TaSr2P2 (space group Cm)
functional: r2SCAN meta-GGA
formation energy per atom: -1.0 eV/atom

CdLiFrPo2 (space group I-4m2)
functional: r²SCAN+rVV10
zz component of the Fr electric-field-gradient tensor in its principal axis system: -3.97 ×10²¹ V/m²
EFG asymmetry (Fr): 0.00
zz component of the Li electric-field-gradient tensor in its principal axis system: -0.023 ×10²¹ V/m²
EFG asymmetry (Li): 0.00
magnitude of the Li quadrupole coupling constant: 0.023 MHz
highest NQR transition frequency for Li: 0.011 MHz

Fd-3m ZrMo2(111)/Pnma SnSe(100)
functional: r²SCAN+rVV10
minimum interfacial distance: 2.51 angstrom
interface dipole barrier: 0.89 eV

RbSb2Se4 (space group P-1), electron carriers
functional: r²SCAN with spin–orbit coupling
remark: The undoped crystal's own electrons and holes change the coefficient by 10 μV/K or more up to 10¹⁸ per cm³ at 900 K, and the second set's often at heavier doping and lower temperature too. Those values hang on the gap, and on giving electrons and holes the same relaxation time. r2SCAN usually makes a gap too narrow. HSE06 gives these bands a gap of 1.56 eV
300 K Seebeck coefficient when doped to 1e+18 carriers per cubic centimeter: -545 μV/K
300 K Seebeck coefficient when doped to 1e+19 carriers per cubic centimeter: -348 μV/K
300 K Seebeck coefficient when doped to 1e+20 carriers per cubic centimeter: -162 μV/K
300 K Seebeck coefficient when doped to 1e+21 carriers per cubic centimeter: -48 μV/K

Mg2CoCr3S8 (space group R-3m)
functional: r2SCAN meta-GGA
incompressibility: 91 GPa

LaPtCu (space group P-6m2)
functional: r2SCAN meta-GGA
computed energy band gap: 0.0 eV

AlSr2SbO6 (space group Fm-3m), temperature: 1600
functional: PET-MAD
thermal expansion anisotropy (α_max − α_min along the cell axes) from 300 K to 1600 K in MD with a universal potential: 0.0 ppm/°C

C10H12N2O10Zn2 (space group P21/c)
functional: r²SCAN+rVV10
electron DOS effective mass: 19 m₀
effective density of states for electrons at T = 300 K: 2.1e+21 cm⁻³
splitting between the lowest and second-lowest conduction bands: 0.00 eV
effective mass (holes): 3.7 m₀
m*_DOS,h: 5.1 m₀
NV (300 K): 2.9e+20 cm⁻³